Compound  Symmetry  Theory  Result
C15 NbCo2  Fd-3m  r2SCAN  unit-cell volume (24 atoms) 311.3 Å³
SrY3Si4  No. 59  r²SCAN+rVV10  unit-cell volume 365.9 Å³; number of atoms in the cell 16; volume per atom 22.87 Å³